Within r2SCAN+rVV10, Ag2Na3RbSb2 [Pm, monoclinic] is found to have a number of electrons in occupied 5p states per Sb atom of 4.5 and a centre of gravity of the occupied Sb 5p states with respect to the top of the valence band of -1.16 eV.